With PET-OMat-S (machine-learned potential), we obtain for TiTa$_{2}$C$_{3}$ [#164] a cell volume (6 atoms) of 65.49 Å³ and a volume per atom of 10.92 Å³.
With HSE06+D3, we obtain for C$_{3}$H$_{20}$N$_{4}$Te$_{10}$ [#42] a cell volume of 2889 Å³ and a number of formula units Z of 4.
With r²SCAN+rVV10, we obtain for GeSiSe2 [P21/m] a cell volume of 203.1 Å³ and a number of formula units Z of 2.
Calculations on SiGe$_{2}$ [#20] with DFT-PBEsol yield a cell volume (24 atoms) of 470.0 Å³.